ZnAl$_2$GeN$_4$ [I-42m], electron transport by r2SCAN+SOC => S (600 K, doping 1e+18 cm⁻³) -420 μV/K, S (600 K, doping 1e+19 cm⁻³) -228 μV/K, S (600 K, doping 1e+20 cm⁻³) -79 μV/K